Simulation summary

We ran r2SCAN on PtCrRhO6 (P-31c) and found that its EFG V_zz (Cr) is 3.79 ×10²¹ V/m², its η of the EFG at Cr is 0.00, its absolute value of the nuclear quadrupole coupling constant of chromium is 13.8 MHz, its highest Cr NQR frequency is 6.88 MHz, its EFG V_zz (Rh) is 6.31 ×10²¹ V/m² and its η of the EFG at Rh is 0.00. When TiSi4C5 (P3m1) is calculated with PBEsol, the bulk elastic modulus is 209 GPa. When a (0001)-oriented surface of alpha-quartz silica (O termination above Si, from the bulk band edges) is calculated with HSE06, the surface IP is 11.39 eV. As measured, SiO2 (amorphous) has a surface ionisation energy of 9.4 eV. We ran r²SCAN+rVV10 with HSE06 band edges on titanium dioxide (100) [P42/mnm] on a molybdenum ditelluride (0001) [P63/mmc] substrate and found that its VBO (TiO2 − MoTe2) is -2.69 eV and its CBO (TiO2 − MoTe2) is -0.53 eV.